Computed values

With r2SCAN, we obtain for LaFeGe3 [I4mm] (treated as non-magnetic) a modulus of rigidity of 57 GPa and a modulus of elasticity of 144 GPa.
With r2SCAN+rVV10, we obtain for BaS3 [P-421m] a modulus of rigidity of 26 GPa and a modulus of elasticity of 65 GPa.